First-principles data

tetragonal CoFe<sub>6</sub> [I4/mmm] / PET-OMat-S (machine-learned potential) / unit-cell volume: 160.6 Å³ / number of formula units Z: 2 / volume per atom: 11.47 Å³
monoclinic Ag<sub>3</sub>CsSe<sub>2</sub> [C2/m] / CHGNet 0.3.0 (machine-learned potential) / unit-cell volume: 659.0 Å³ / number of atoms in the cell: 24 / volume per atom: 27.46 Å³